- Li2PtSi [P4/nmm, #129]: DFT-r2SCAN magnetic moment 0.00 μB/formula unit